Calculated properties

According to r²SCAN, orthorhombic intermetallic Sc3Ir2Ga9 (Immm) has an electrons per atom (filled shells, Ga 4p) of 2.3 and a band centre from the Fermi level (filled shells, Ga 4p) of -4.27 eV.

At the r²SCAN level, half-Heusler HoAuPb shows an electrons per atom (filled shells, Pb 6p) of 3.1 and a band centre from the Fermi level (filled shells, Pb 6p) of -2.76 eV.

At the r²SCAN level, tetragonal EuPdAl4Si2 (europium palladium aluminum silicide) (P4/mmm) shows an electrons per atom (filled shells, Al 3p) of 2.0, a band centre from the Fermi level (filled shells, Al 3p) of -4.28 eV, an electrons per atom (filled shells, Si 3p) of 3.0 and a band centre from the Fermi level (filled shells, Si 3p) of -4.14 eV.

According to r2SCAN+rVV10, triclinic C9H10N2O5 (P-1) has an electrons per atom (filled shells, N 2p) of 3.9 and a band centre from the valence band top (filled shells, N 2p) of -4.06 eV.

At the r²SCAN level, monoclinic Na2In2ZrS6 (sodium indium zirconium sulfide) (C2/m) shows an electrons per atom (filled shells, In 5s) of 0.9, a band centre from the valence band top (filled shells, In 5s) of -5.72 eV, an electrons per atom (filled shells, In 5p) of 1.5, an electrons per atom (filled shells, Zr 4d) of 2.4, an electrons per atom (filled shells, S 3p) of 4.8 and a band centre from the valence band top (filled shells, S 3p) of -1.71 eV.

At the r²SCAN level, tetragonal GaGe2Si (I-42d) shows an electrons per atom (filled shells, Ge 4p) of 2.7, a band centre from the Fermi level (filled shells, Ge 4p) of -2.80 eV, an electrons per atom (filled shells, Si 3p) of 2.6 and a band centre from the Fermi level (filled shells, Si 3p) of -3.36 eV.

At the r²SCAN level, Ba3Ni4Ge4 (Immm) shows an electrons per atom (filled shells, Ge 4p) of 3.4 and a band centre from the Fermi level (filled shells, Ge 4p) of -2.52 eV.

According to r²SCAN, orthorhombic ordered ScSb0.75As0.25 (Cmmm) has an electrons per atom (filled shells, As 4s) of 1.6, a band centre from the Fermi level (filled shells, As 4s) of -10.87 eV, an electrons per atom (filled shells, As 4p) of 4.1 and a band centre from the Fermi level (filled shells, As 4p) of -2.76 eV.